Computed values

Ag$_{2}$HfAs$_{2}$ (space group P$\bar{3}$m1, #164); DFT-r2SCAN; density: 9.014 g/cm³; mean distance to the nearest neighbour: 2.684 Å; lattice constant a: 4.085 Å; lattice constant c: 6.935 Å; mean distance from the Ag site to its 4 nearest neighbours: 2.707 Å
interface of β-(Al$_{x}$Ga$_{1-x}$)$_{2}$O$_{3}$ (x = 0.125) with β-(Al$_{x}$Ga$_{1-x}$)$_{2}$O$_{3}$ (x = 0.625) (substrate: β-Al$_{0.75}$In$_{0.25}$GaO$_{3}$(010)); a dielectric-dependent hybrid + SOC; electron barrier from the first layer into the second: 1.023 eV; calculated first layer's gap: 5.261 eV; calculated second layer's gap: 6.400 eV